Calculated properties

Compound; Space group; Theory; Remark; Result
Ni; Fd-3m; PET-OMat-S (machine-learned potential); -; unit cell volume (24 atoms) 271.9 Å³
Cu1 O48 Pb16 Ti3 Zr12; P1; r²SCAN; -; "unit cell volume (Z = 1) 1123 Å³; volume per atom 14.04 Å³"
Re2 S1 Se1 Te2; P3m1; r2SCAN+rVV10; -; "unit cell volume 131.0 Å³; number of formula units Z 1"
Bi1 Sc1 Se2 Te1; R3m; optB88-vdW; -; "unit cell volume (hexagonal axes) 427.9 Å³; number of atoms in the cell 15"
Ge2 Nd1 Pd2; I4/mmm; HSE; -; "unit cell volume 193.4 Å³; number of formula units Z 2"
Hf4 Mn1 Pb2; I4/mcm; GGA-PBE; -; "unit cell volume 654.6 Å³; number of formula units Z 4"
As1 Cs1 F6; P42/mmc; GGA-PBE; -; unit cell volume (16 atoms) 619.4 Å³
SnTeO4; Pnma; r2SCAN+rVV10; -; "unit cell volume 403.4 Å³; number of formula units Z 4; volume per atom 16.81 Å³"
Au2 Mg3 Zn1; Cmmm; r²SCAN; -; "unit cell volume 209.2 Å³; number of formula units Z 2"
Ag1 Au1 Zr2; P4/mmm; AM05; -; unit cell volume (Z = 1) 76.07 Å³
tolbachite (CuCl2); C2/m; rev-vdW-DF2; -; "unit cell volume 128.6 Å³; number of formula units Z 2"
L12 PtNi3; Pm-3m; HSEsol; doubtful: the run may have ended in a false, metastable or unconverged electronic or spin state; unit cell volume (Z = 1) 48.07 Å³
Cd1 Mo1 Ti2; P4/mmm; vdW-DF3-opt2; -; unit cell volume (Z = 1) 67.92 Å³
La1 Sb1 Te1; P21/m; optB86b-vdW; -; "unit cell volume 185.3 Å³; number of formula units Z 2"
RbBiS2; R-3m; r²SCAN; -; unit cell volume (hexagonal axes, Z = 3) 346.2 Å³
C14H14MnN10; P-1; r2SCAN+rVV10; -; "unit cell volume 758.2 Å³; number of formula units Z 2"
B1 Ga3 P4; R3m; GFN1-xTB (tight binding); -; "unit cell volume (hexagonal axes) 478.9 Å³; number of atoms in the cell 24"
Al7 Ti3; C2/m; EAM (force field); -; "unit cell volume 332.2 Å³; number of atoms in the cell 20"
Ga4 S3 Se1; P3m1; LDA; -; "unit cell volume 172.5 Å³; number of formula units Z 1; volume per atom 21.56 Å³"
La1 Lu1 O8 Ta2; C2; SG4; -; unit cell volume (24 atoms) 303.5 Å³
Pd1 Pt5; Cmmm; BLYP; -; "unit cell volume 198.8 Å³; number of formula units Z 2"
Al6 Ba2 Ca3 Fe3; R3m; GGA-PBE; -; "unit cell volume (hexagonal axes) 974.8 Å³; number of atoms in the cell 42"
Ga3 Te2; R-3m; r2SCAN+rVV10; -; unit cell volume (hexagonal axes, 60 atoms) 1715 Å³
Co2 Nb1 Si3; P-4m2; GGA-PBEsol; -; "unit cell volume 82.36 Å³; number of formula units Z 1"